{"compound": "Y2V3O9", "space_group": "P21", "method": "r2SCAN+U", "electron density of states mass [m_e]": 7.0, "effective density of conduction states at 300 K [per cm³]": 4.7e+20, "distance to the next conduction band of its spin [eV]": 0.00, "distance to the conduction bottom of the other spin [eV]": 0.54, "hole mass [m_e]": 17, "hole density of states mass [m_e]": 11}
{"compound": "Ho₂O₂(SO₄)", "space_group": "C2/c, #15", "method": "DFT-r2SCAN", "highest phonon frequency [cm-1]": 1244, "highest longitudinal phonon frequency at gamma [cm-1]": 1243, "mean phonon frequency [cm-1]": 440, "Debye temperature of the mean phonon frequency [K]": 844, "widest phonon gap [cm-1]": 325, "zero point energy [meV/atom]": 81.8}
{"compound": "FeCo₂Te₄", "space_group": "C2/m, #12", "method": "PBEsol+DMFT", "theoretical band gap [eV]": 0.00}
{"compound": "CaHf₂ZrN₄", "space_group": "R3̄m, #166", "method": "DFT-r2SCAN", "net moment [μB per atom]": 0.00}
{"compound": "orthorhombic Nb₂B₃ (010) on top of rhombohedral BaSiF₆ (101̄0)", "method": "r2SCAN+rVV10", "shortest distance across [Å]": 2.23, "interface dipole [eV]": 1.19}
{"compound": "LaPaSi₂O₈", "space_group": "I4̄m2, #119", "method": "r2SCAN shifted to the HSE06 gap", "refractive index at 589 nm (across c)": 1.91, "refractive index at 589 nm (along c)": 2.00}
{"compound": "BaNi", "space_group": "P6₃/mmc, #194", "method": "DFT-HSE06", "remark": "doubtful", "mean Fermi velocity [10⁵ m/s]": 4.146}
{"compound": "amorphous In77Hf23 oxide", "method": "r2SCAN+rVV10", "remark": "a learned potential made the glass", "density [g/cm³]": 7.490, "Young's modulus [GPa]": 121.079, "mean coordination of the cations": 5.825, "mean bond length [Å]": 2.147, "formation energy [eV/atom]": -2.276}
{"compound": "Hg4S2SeTe", "space_group": "Cm", "method": "PET-OMAD-S (machine-learned potential)", "remark": "without LO-TO splitting", "top optical phonon [cm⁻¹]": 204}
{"compound": "NbFeRu₂", "space_group": "P4/mmm, #123", "method": "DFT-r2SCAN", "nearest neighbours (Fe–Ru) [Å]": 2.64, "nearest neighbours (Nb–Ru) [Å]": 2.69}
{"compound": "TiSi", "system": "(010)-oriented slab, thickness t ≈ 8 Å", "method": "DFT-PBEsol", "lattice constant a [Å]": 3.625, "lattice constant b [Å]": 3.794, "mean distance to the nearest neighbour [Å]": 2.625, "height between the outermost atoms [Å]": 6.129}
{"compound": "Cd₂Si₂AsP₃", "space_group": "C2, #5", "system": "neutral vacancy on the Cd sublattice, Cd-rich limit", "method": "r2SCAN+rVV10", "defect formation energy [eV]": 2.87}
{"compound": "Hg₂PoTe", "space_group": "P4/mmm, #123", "system": "+1% strain applied along the [110] axis", "method": "DFT-r2SCAN", "mean transverse strain [%]": -0.254}
{"compound": "Ga₀.₅In₀.₅TaO₄", "space_group": "P2/c, #13", "system": "chemically disordered alloy", "method": "DFT-r2SCAN", "mean nearest neighbour distances (Ga–O) [Å]": 2.01, "mean nearest neighbour distances (In–O) [Å]": 2.15}
{"compound": "VMnIn₂", "space_group": "F4̄3m, #216", "method": "DFT-PBEsol", "remark": "doubtful", "lowest optical phonon at the zone centre (negative if imaginary) [cm⁻¹]": 113.9}
{"compound": "Ni2P2Se3S3", "space_group": "P1", "system": "(112) surface, ending in S (out of PS) over Se, Ni, P (out of PS) and S, from the bulk band edges", "method": "r2SCAN+rVV10", "surface electron affinity [eV]": 4.54}
{"compound": "LaPt₂Ag₂", "space_group": "I4/mmm, #139", "method": "DFT-r2SCAN", "wavelength (dip in reflectance) [nm]": 420, "reflectance (dip in reflectance) [%]": 42}
{"compound": "tetragonal As₂O₅", "system": "Cr-on-As substitution, lattice site 4a (0.72 0.72 0), host decomposition products as atomic reservoirs", "method": "r2SCAN with HSE06 band edges", "formation energy with Fermi level in mid gap [eV]": 1.37}
{"compound": "InAl5As3Bi3", "space_group": "P3m1", "method": "DFT-r2SCAN", "energy of formation [eV per atom]": -0.22}
{"compound": "3R-MoS₂", "space_group": "R3m, #160", "system": "Ta-on-Mo substitution", "method": "r2SCAN+rVV10 with HSE06 band edges", "transition level above valence band (0/-1) [eV]": 0.08, "transition level below conduction band (0/-1) [eV]": 1.34}
{"compound": "La₂RhSi₃(0001) surface", "space_group": "P6/mmm, #191", "system": "outermost layer 2 La, subsurface RhSi₃ and, on the other side, outermost layer RhSi₃, subsurface 2 La", "method": "DFT-r2SCAN", "mean surface energy [J/m²]": 1.70, "mean tensile surface stress averaged over directions [N/m]": 1.2}
{"compound": "CsZnInF₆", "space_group": "P312, #149", "method": "SevenNet-l3i5 (machine-learned potential)", "shear modulus (Hill average) [GPa]": 11.30, "Young's modulus (Hill average) [GPa]": 30.01, "elastic constant C11 [GPa]": 58.66, "elastic constant C12 [GPa]": 31.77, "elastic constant C13 [GPa]": 16.91, "elastic constant C33 [GPa]": 32.22}
{"compound": "Hg₂(HF₂)F₄", "space_group": "C2/m, #12", "method": "DFT-r2SCAN", "states at the Fermi level [per eV per atom]": 0.26}
{"compound": "C₁₅H₁₄N₄O₆", "space_group": "P1̄, #2", "method": "r2SCAN+rVV10", "electrons per atom (filled shells, C 2p)": 2.6, "band centre from the valence band top (filled shells, C 2p) [eV]": -5.42, "electrons per atom (filled shells, H 1s)": 0.6, "band centre from the valence band top (filled shells, H 1s) [eV]": -5.89, "electrons per atom (filled shells, O 2p)": 4.3, "band centre from the valence band top (filled shells, O 2p) [eV]": -4.36}
{"compound": "cristobalite-type BPO₄", "method": "r2SCAN+rVV10", "lattice constant a [Å]": 4.305, "lattice constant c [Å]": 6.655, "experiment": "a = 4.338, c = 6.651 Å (tetragonal, hydrothermally grown)"}
{"compound": "rocksalt SnP", "space_group": "Fm3̄m, #225", "method": "DFT-r2SCAN", "electrons per atom (filled shells, Sn 5s)": 1.5, "band centre from the Fermi level (filled shells, Sn 5s) [eV]": -7.00, "electrons per atom (filled shells, Sn 5p)": 2.1, "electrons per atom (filled shells, P 3p)": 3.7, "band centre from the Fermi level (filled shells, P 3p) [eV]": -3.57}
{"compound": "a-Ge–Te–Se (49 at.% Ge, 28 at.% Te and 23 at.% Se)", "method": "r2SCAN+rVV10", "remark": "a learned potential made the glass", "density [g/cm³]": 5.184, "Young's modulus [GPa]": 28.988, "mean coordination": 3.000, "mean bond length [Å]": 2.614, "formation energy [eV/atom]": -0.017}
{"compound": "NiCu₂Au₂", "space_group": "C2/m, #12", "method": "DFT-r2SCAN", "elastic constant (C44) [GPa]": 50.3, "elastic constant (C55) [GPa]": 39.6, "elastic constant (C66) [GPa]": 71.2, "elastic constant (C15) [GPa]": 23.6, "elastic constant (C25) [GPa]": -9.9, "elastic constant (C35) [GPa]": -10.6}
{"compound": "CoPt6In", "space_group": "P4/mmm", "system": "-1% biaxial strain in the (001) plane", "method": "PBEsol+DMFT", "remark": "not the ground state", "largest lasting moment of a d shell in the paramagnet [μB]": 1.656, "largest instantaneous moment of a d shell [μB]": 1.917, "mass enhancement of the quasiparticles": 2.323}
{"compound": "Li₂SrGeS₄", "space_group": "I4̄2m, #121", "system": "Al-on-Ge substitution", "method": "r2SCAN with HSE06 band edges", "zero phonon line (electron capture at charge 0) [eV]": 2.56, "relaxation energy (electron capture at charge 0) [eV]": 0.86, "mean phonon energy (electron capture at charge 0) [meV]": 33, "lower bound on the Huang Rhys factor (electron capture at charge 0)": 26.1, "classical barrier to nonradiative capture (electron capture at charge 0) [eV]": 0.83, "emission peak if radiative (electron capture at charge 0) [eV]": 1.70}
{"compound": "PbCd₃S₄", "space_group": "Pm, #6", "method": "DFT-HSE06", "theoretical band gap [eV]": 1.68}
{"compound": "Sc₂AuAl₂", "space_group": "P4/mbm, #127", "method": "DFT-r2SCAN", "unscreened plasma energy of free electrons [eV]": 2.94, "least unscreened plasma energy over polarisations [eV]": 2.70, "lowest plasmon [eV]": 13.37, "sunlight absorbed by an opaque piece [%]": 47, "daylight through a 10 nm film [%]": 23, "width of hyperbolic range [eV]": 0.00}